Simulation summary

## rhombohedral Y2MnAl3 (space group R-3m)
DFT (r2SCAN) results
surface energy of the most stable facet and termination: 1.17 J m-2
work function ϕ of the energetically favoured termination of the easiest-to-form crystal face: 3.17 eV

## tetragonal MnIr8 (space group I4/mmm)
DFT (r2SCAN) results
surface energy of the most stable facet and termination: 2.39 J m-2
work function ϕ of the energetically favoured termination of the easiest-to-form crystal face: 5.35 eV

## orthorhombic LaPd2Ge (space group Pnma)
DFT (r2SCAN) results
surface energy of the most stable facet and termination: 1.05 J m-2
proportion of palladium on the lowest-energy crystal face as viewed from above: 49 %

## cubic Ca3LaO4 (space group Pm-3m)
DFT (r2SCAN) results
surface energy of the most stable facet and termination: 0.61 J m-2
work function ϕ of the energetically favoured termination of the easiest-to-form crystal face: 3.07 eV